Within DFT (r2SCAN), monoclinic NpCuSrSe4 in P2_1/m is found to have a nearest neighbours (Cu–Se) of 2.36 Å, a nearest neighbours (Np–Se) of 2.87 Å and a nearest neighbours (Sr–Se) of 3.08 Å.
Within DFT (r2SCAN), rhombohedral W3HfRb2O12 in R-3m is found to have a nearest neighbours (W–O) of 1.88 Å, a nearest neighbours (Hf–O) of 2.06 Å and a nearest neighbours (Rb–O) of 3.14 Å.